BiF₅ (space group I4/m) was studied in r2SCAN+rVV10, where its elastic compliance sum S11 + S12 at 0 K equals 23.6 1/TPa, its S13 at 0 K equals -0.31 1/TPa and its S33 at 0 K equals 4.20 1/TPa.
Within r2SCAN, ZnAlPSe (space group R3m) is found to have an elastic compliance sum S11 + S12 at 0 K of 6.02 1/TPa, a S13 at 0 K of -1.61 1/TPa and a S33 at 0 K of 7.54 1/TPa.